Simulation summary

According to PET-OMat-S (machine-learned potential), K2LiFeH6 (P4/mmm) has a volume of the conventional unit cell (10 atoms) of 119.3 Å³ and a volume per atom of 11.93 Å³.
At the MACE-MPA-0+D3(BJ) (machine-learned potential) level, AgLiNb2O6 (R3) shows a volume of the conventional unit cell (hexagonal axes, Z = 3) of 353.5 Å³.
According to DFT-r2SCAN, Ta1 Zn7 (Fm-3m) has a volume of the conventional unit cell (Z = 4) of 474.6 Å³.
According to optB88-vdW, As3 Hg1 Zn4 (P4/mmm) has a volume of the conventional unit cell (8 atoms) of 178.4 Å³.
According to DFT-r2SCAN, F4 Mg1 Tl2 (I4/mmm) has a volume of the conventional unit cell (Z = 2) of 228.5 Å³.
According to r2SCAN+U, Bi1 Co1 O5 V1 (P-1) has a volume of the conventional unit cell of 218.2 Å³ and a number of atoms in the cell of 16.
At the HSEsol level, HoPO4 (I41/amd) shows a volume of the conventional unit cell of 276.2 Å³ and a number of formula units Z of 4.
According to DFT-PBEsol, Al3 Co4 Si1 (Im-3m) has a volume of the conventional unit cell of 175.9 Å³, a number of atoms in the cell of 16 and a volume per atom of 10.99 Å³.
At the PET-OMat-S (machine-learned potential) level, LuBiV2O8 (I-4) shows a volume of the conventional unit cell (24 atoms) of 296.5 Å³.
According to DFT-r2SCAN, Ag1 S2 Y1 (Pnma) has a volume of the conventional unit cell of 329.9 Å³ and a number of atoms in the cell of 16.
At the DFT-r2SCAN level, As4 Ga5 N1 (Imm2) shows a volume of the conventional unit cell of 401.7 Å³ and a number of formula units Z of 2.
According to MACE-MPA-0 (machine-learned potential), La5 Nb1 O12 Ta1 (C2) has a volume of the conventional unit cell (Z = 2) of 599.2 Å³.
At the PET-OMAD-S (machine-learned potential) level, Cu2 Sb2 Zr1 (P-3m1) shows a volume of the conventional unit cell of 101.0 Å³ and a number of formula units Z of 1.
At the SG4 level, anti-rutile dititanium nitride shows a volume of the conventional unit cell (6 atoms) of 72.29 Å³ and a volume per atom of 12.05 Å³.
At the DFT-PBEsol level, Ga1 Ru3 Sc2 (Cmmm) shows a volume of the conventional unit cell (Z = 2) of 179.5 Å³.
According to DFT-r2SCAN, rhombohedral NaAsF6 (R-3) has a volume of the conventional unit cell (hexagonal axes) of 329.0 Å³, a number of formula units Z of 3 and a volume per atom of 13.71 Å³.
At the r2SCAN+D3(BJ)-ATM level, C6H2Br2N2O (P212121) shows a volume of the conventional unit cell (52 atoms) of 738.1 Å³ and a volume per atom of 14.19 Å³.
According to r2SCAN+rVV10, Au2 O4 Sn1 (Pc) has a volume of the conventional unit cell (56 atoms) of 766.1 Å³ and a volume per atom of 13.68 Å³.
According to DFT-r2SCAN, Ca1 In2 Pt1 (Cmcm) has a volume of the conventional unit cell (Z = 4) of 362.7 Å³ and a volume per atom of 22.67 Å³.
At the EAM (force field) level, Co1 Fe2 (Fmmm) shows a volume of the conventional unit cell (Z = 4) of 137.7 Å³.
According to DFT-r2SCAN, Hf2 Nb9 Tc1 (Pmm2) has a volume of the conventional unit cell of 218.9 Å³ and a number of atoms in the cell of 12.
At the rVV10 level, Hf2 S4 Se4 Sn1 Ti1 (C2/m) (remark: doubtful: it relaxed to a cell whose proportions differ from the given one's by over 8%) shows a volume of the conventional unit cell (Z = 2) of 566.9 Å³.
According to DFT-r2SCAN, In1 K1 O2 (R-3m) has a volume of the conventional unit cell (hexagonal axes, Z = 3) of 174.7 Å³ and a volume per atom of 14.56 Å³.
At the DFT-r2SCAN level, Au2 Co2 O6 Te1 (C2/m) shows a volume of the conventional unit cell (Z = 2) of 305.1 Å³.
At the DFT-r2SCAN level, Ca1 F8 K2 Np1 (I-4m2) shows a volume of the conventional unit cell (24 atoms) of 373.2 Å³ and a volume per atom of 15.55 Å³.
According to DFT-HSE06, monoclinic dysprosium niobate has a volume of the conventional unit cell of 296.8 Å³, a number of atoms in the cell of 24 and a volume per atom of 12.37 Å³.
According to PET-OMat-S (machine-learned potential), MnGe (P213) has a volume of the conventional unit cell of 109.2 Å³ and a number of atoms in the cell of 8.
At the DFT-r2SCAN level, SrSc3As3 (C2/m) shows a volume of the conventional unit cell (56 atoms) of 1329 Å³ and a volume per atom of 23.73 Å³.
At the DFT (LDA) level, Sc3InN4 (R-3m) shows a volume of the conventional unit cell (hexagonal axes) of 270.2 Å³, a number of atoms in the cell of 24 and a volume per atom of 11.26 Å³.
According to DFT (LDA), Al4 Cu1 (R-3m) has a volume of the conventional unit cell (hexagonal axes) of 221.2 Å³ and a number of atoms in the cell of 15.
According to DFT-PBEsol, Al1 Mn3 (I4/mmm) has a volume of the conventional unit cell of 95.71 Å³ and a number of formula units Z of 2.
At the r2SCANh level, Ba1 Ca1 P2 Sr1 (P3m1) shows a volume of the conventional unit cell of 163.6 Å³ and a number of atoms in the cell of 5.